First-principles data

orthorhombic vanadium(III) oxide chloride (Pmmn, No. 59)
functional: PBE+D3(BJ)
conventional cell volume (Z = 2): 96.77 Å³
volume per atom: 16.13 Å³

monoclinic Ti₃Nb₂Ru₅ (P2/m, No. 10)
functional: PET-OMAD-S (machine-learned potential)
unit cell volume: 146.7 Å³
number of formula units Z: 1
volume per atom: 14.67 Å³